First-principles data

MgNi4O8 (space group R-3m), at 300 K
functional: r2SCAN+U
third-order anharmonic force in classically sampled thermal configurations as a percent of the harmonic force: 13
4ph percentage of the scattering rate of heat-carrying modes: 3
percentage of κ_lat carried by phonon coherences: 1

reidite (ZrSiO4), (110) in-plane biaxial strain of +0.75%
functional: CHGNet 0.3.0 (machine-learned potential)
energy relative to the unstrained structure: 1.348 meV/atom
average in-plane normal stress (+ tensile, − compressive): 2.835 GPa

Sr2FeGa3 (space group P6_3/mmc, no. 194)
functional: r2SCAN
partial DOS of Sr 4d states at EF per eV and Sr atom: 0.22
partial DOS of Fe 3d states at EF per eV and Fe atom: 0.74
partial DOS of Ga 4s states at EF per eV and Ga atom: 0.031
partial DOS of Ga 4p states at EF per eV and Ga atom: 0.18

Rb2W3Mo3Te3Se3 (space group P-6, no. 174)
functional: r2SCAN
shear modulus G: 16 GPa
modulus of elasticity: 40 GPa